| formula | symmetry | functional | plasma frequency [eV] | rms Fermi velocity [×10⁵ m/s] | resistivity times mean free path [×10⁻¹⁶ Ω m²] | lowest plasma frequency [eV] | highest plasma frequency [eV] | resistivity times mean free path along best axis [×10⁻¹⁶ Ω m²] |
|---|---|---|---|---|---|---|---|---|
| SrPtCuSb<sub>2</sub> | P4/nmm, tetragonal | DFT (r2SCAN) | 3.93 | 6.83 | 22.9 | 2.59 | 4.45 | 18.3 |